DFT results

CeAg3F7 (space group Cm, no. 8) / HSE / calculated E_gap: 2.42 eV
C10H16N4O2 (space group P-1) / HSE / calculated E_gap: 5.33 eV
TaV2Fe3 (space group P4/mmm, no. 123) / r²SCAN / B_0: 139 GPa
CuMnCr4Se8 (space group F-43m, no. 216) / r²SCAN / saturation magnetic polarisation J_s: 0.64 T / spin polarisation P(E_F): 100 %
Dy2O2Te (space group I4/mmm, no. 139) / r²SCAN / elastic stiffness constant C11: 204 GPa / elastic stiffness constant C12: 47.3 GPa / elastic stiffness constant C13: 42.9 GPa / elastic stiffness constant C33: 139 GPa / elastic stiffness constant C44: 23.6 GPa / elastic stiffness constant C66: 67.0 GPa
NaBiMnF6 (space group P-31c) / r²SCAN+U / bismuth 6s occupation number per atom: 1.9 / band center ε_6s − E_VBM of occupied Bi states: -8.52 eV / bismuth 6p occupation number per atom: 0.9 / band center ε_6p − E_VBM of occupied Bi states: -5.48 eV / manganese 3d occupation number per atom: 5.1 / band center ε_3d − E_VBM of occupied Mn states: -1.72 eV
Zr2Si (space group I4/mcm) / anisotropic Eliashberg theory in r²SCAN / superconducting transition temperature from anisotropic Eliashberg theory in r2SCAN, including any correction for spin-orbit coupling: 0.0 K
orthorhombic Sr2Si (space group Pnma, no. 62), Si vacancy / r²SCAN with HSE06 band edges (remark: further charges may be stable) / (1+/2+) charge transition level above the VBM: 0.61 eV / (1+/2+) charge transition level below the CBM: 0.21 eV